crystal; space group; case; functional; sodium vacancy migration energy [eV]
Na₂CdS₂; Pbcn; ion: Na, by: vacancy, directions: 1; r2SCAN (on a learned potential's structures, which DFT didn't relax again where its forces were small, with any size correction from that potential's own relaxations); 0.03